- B7NP6 (I-4m2), -3.6% uniaxial deformation along [001]: DFT (PBEsol) wavenumber of the lowest-lying optical phonon at the Brillouin zone centre (negative if imaginary) 43.48 cm^-1